Computed values

compound, space group, case, functional, remark, result
monoclinic HoScO2Se, "P2_1/m, monoclinic", -, r2SCAN meta-GGA, -, V/N 17 A^3/atom
rhombohedral Ge3SiC6, "R3m, rhombohedral", -, vdW-DF2, -, calculated electronic band gap 0.0 eV
tetragonal Mn(BH4)2, "P-4n2, tetragonal", -, r2SCAN meta-GGA, -, shear modulus μ 10.0 GPa; Young's modulus E 27.1 GPa; Poisson's ratio σ 0.36; theoretical density 1.54 g/cm^3; bulk modulus B 31.1 GPa; elastic anisotropy index Aᵁ 1.8
orthorhombic Au2O3, "Fdd2, orthorhombic", iron substitutional on gold (Fe_Au), r2SCAN with HSE06 band edges, -, (+/0) donor level above the valence band 1.03 eV; (+/0) donor level below the conduction band 1.49 eV
rhombohedral ScInGaAlO6, "R3, rhombohedral", -, DFT-LDA, -, hole eff. mass (directional harmonic avg.) 1.009 m_e
tetragonal LaAuTe, "P4/nmm, tetragonal", -, r2SCAN+rVV10, -, V/N 29 A^3/atom
rhombohedral Hf2CTe, "R3m, rhombohedral", -, r2SCAN meta-GGA, -, EF-referenced center of mass of the occupied Te 5p partial DOS -4.56 eV
tetragonal WPt2Zn, "P4/mmm, tetragonal", -, r2SCAN meta-GGA, -, average Bader charge of W 0.97 e; average Bader charge of Pt -0.76 e; average Bader charge of Zn 0.55 e
tetragonal Cd2GeO4, "I4/mmm, tetragonal", -, GGA-PBEsol, -, ΔHf -1.2 eV/atom
P63/mmc Tc(10-10) on P21/c HfO2(11-1), -, -, r2SCAN+rVV10 with HSE06 band edges, this method failed a lab check: a barrier's change between two metals on one substrate, electron injection barrier 1.88 eV; hole injection barrier 3.78 eV
CaCu3Ir4O12, Im-3, -, r2SCAN meta-GGA, -, real relative permittivity (n² − k²) at 633 nm 5.7
monoclinic LaCoRhGa2, "P2_1/m, monoclinic", -, r2SCAN meta-GGA, -, absolute value of eQV_zz/h at the cobalt nucleus 50.9 MHz; highest pure quadrupole resonance frequency of cobalt 10.9 MHz; electric field gradient (EFG) Vzz at rhodium nuclei 8.80 ×10²¹ V/m²; EFG asymmetry parameter η at the Rh site 0.06
monoclinic N, "C2/m, monoclinic", at 2 GPa, rev-vdW-DF2, doubtful, hole eff. mass (directional harmonic avg.) 3.895 m_e
orthorhombic HfNb11(010) surface, "Cmmm, orthorhombic", 7.0 Å thick, r2SCAN meta-GGA, -, density of states N(E) averaged over approximately EF ± 0.2 eV 1.297 states/eV per atom
orthorhombic LuRhAl, "Pnma, orthorhombic", -, r2SCAN meta-GGA, -, shear modulus μ 40.2 GPa; Young's modulus E 109 GPa; Poisson's ratio σ 0.35; theoretical density 9.29 g/cm^3; bulk modulus B 123 GPa; elastic anisotropy index Aᵁ 0.90
rhombohedral Sc4HfZr3N8, "R-3m, rhombohedral", -, r2SCAN meta-GGA, -, electric field gradient (EFG) Vzz at hafnium nuclei -1.35 ×10²¹ V/m²; EFG asymmetry parameter η at the Hf site 0.00; absolute value of eQV_zz/h at the hafnium nucleus 110 MHz; highest pure quadrupole resonance frequency of hafnium 23.6 MHz; electric field gradient (EFG) Vzz at zirconium nuclei 0.44 ×10²¹ V/m²; EFG asymmetry parameter η at the Zr site 0.95